DFT results

Crystal	Space group	System	Functional	Conduction band minimum below the vacuum level [eV]	experiment
silicon carbide (10-10) surface	P63mc, #186	terminated by SiC (out of Si5C5) over Si4C4 (out of Si5C5) and Si6C6, from the bulk band edges	HSE06	3.31	SiC (4H, P63mc): surface electron affinity 3.2 eV